Simulation summary

Compound & Space group & Case & Functional & Calculated band-gap energy [eV] \\
\hline
ordered Cs₁.₅Rb₀.₅PdTe₂ & C2 & at a pressure of 1 GPa & hybrid DFT (HSE06) & 1.26 \\
NaMnTiS3 & P-1 & - & hybrid DFT (HSE06) & 1.62 \\
wolframite-type MnMoO₄ & - & -2.25% biaxial strain in (001), no Poisson relaxation & MS-PBEl & 0.29 \\
Fe1 Pd1 S2 & P-6m2 & same cell size and shape as VPdS₂ & PBEsol+SOC & 0.00 \\